| compound | symmetry | method | result |
|---|---|---|---|
| KNaTa2O6 | Fm-3m | HSE | unit cell volume 498.7 Å³; number of formula units Z 4 |
| CoAl<sub>2</sub>Si (cobalt aluminum silicide) | P2<sub>1</sub>/m, #11 | r²SCAN | unit cell volume (16 atoms) 213.1 Å³; volume per atom 13.32 Å³ |
| Hf2TaIr | P4/mmm | r²SCAN+rVV10 | unit cell volume (Z = 1) 73.36 Å³ |
| V-W compound VW<sub>4</sub> | R-3m, #166 | GGA-PBEsol | unit cell volume (hexagonal axes, 15 atoms) 227.0 Å³; volume per atom 15.13 Å³ |
| Mn2Pd3S6 | Im-3m | r²SCAN | unit cell volume 930.2 Å³; number of formula units Z 4; volume per atom 21.14 Å³ |
| Ni<sub>2</sub>AgTe<sub>4</sub> (nickel silver telluride) | Fd-3m, #227 | MACE-MPA-0 (machine-learned potential) | unit cell volume 1379 Å³; number of atoms in the cell 56 |
| α-quartz germanium oxide | P3<sub>1</sub>21, #152 | r²SCAN | unit cell volume 122.3 Å³; number of atoms in the cell 9; volume per atom 13.59 Å³ |
| K<sub>4</sub>Ta<sub>3</sub>NbO<sub>12</sub> (potassium tantalum niobium oxide) | Im-3m, #229 | DFT-LDA | unit cell volume 500.0 Å³; number of formula units Z 2; volume per atom 12.50 Å³ |
| Nb<sub>12</sub>AlSi<sub>5</sub>C<sub>6</sub> | P-62m, #189 | GGA-PBEsol | unit cell volume (24 atoms) 328.7 Å³ |
| Ti3Mo5 | P4/mmm | PET-OMAD-S (machine-learned potential) | unit cell volume 122.7 Å³; number of formula units Z 1 |
| Zr<sub>5</sub>AgSb<sub>3</sub> (zirconium silver antimonide) | P6<sub>3</sub>/mcm, #193 | GGA-PBE | unit cell volume 388.9 Å³; number of formula units Z 2 |
| Y-Mg-Pd compound YMgPd | P-62m, #189 | GGA-PBE | unit cell volume (Z = 3) 197.1 Å³ |
| YSc<sub>2</sub>N<sub>3</sub> (yttrium scandium nitride) | P4/mmm, #123 | PET-MAD-S 1.6 (machine-learned potential) | unit cell volume (Z = 2) 150.4 Å³ |
| W<sub>2</sub>MoO<sub>9</sub> (tungsten molybdenum oxide) | Cmmm, #65 | SevenNet-0 (machine-learned potential) | unit cell volume (Z = 2) 375.9 Å³ |
| SnZnGe2N4 | Cm | MACE-MPA-0+D3(BJ) (machine-learned potential) | unit cell volume 213.8 Å³; number of atoms in the cell 16 |
| Ba<sub>6</sub>Zn<sub>5</sub>Al<sub>2</sub>Si<sub>7</sub> (barium zinc aluminum silicide) | P3m1, #156 | r²SCAN | unit cell volume 527.6 Å³; number of formula units Z 1 |
| Nb-Ru-Rh-Pt compound NbRuRhPt | Pmmm, #47 | r²SCAN | unit cell volume (4 atoms) 59.04 Å³ |
| monoclinic Cu2SiS3 | Cc | HSEsol | unit cell volume 413.0 Å³; number of formula units Z 4 |
| silver astatide | F-43m, #216 | GGA-PBEsol | unit cell volume (Z = 4) 292.4 Å³; volume per atom 36.54 Å³ |
| KMg(CO<sub>3</sub>)(HCO<sub>3</sub>)·H<sub>2</sub>O | P2<sub>1</sub>, #4 | PBE0 | unit cell volume (Z = 2) 326.2 Å³ |
| BaLaSi (barium lanthanum silicide) | P4/nmm, #129 | GGA-PBE | unit cell volume 206.0 Å³; number of atoms in the cell 6; volume per atom 34.33 Å³ |
| NaYbSe<sub>2</sub> (sodium ytterbium selenide) | P6<sub>3</sub>/mmc, #194 | r²SCAN+rVV10 | unit cell volume 199.6 Å³; number of atoms in the cell 8; volume per atom 24.95 Å³ |
| Ta-Nb compound TaNb<sub>5</sub> | F-43m, #216 | optB88-vdW | unit cell volume 454.8 Å³; number of formula units Z 4 |
| YRu2P2 | I4/mmm | PET-OMat-S (machine-learned potential) | unit cell volume 157.0 Å³; number of formula units Z 2 |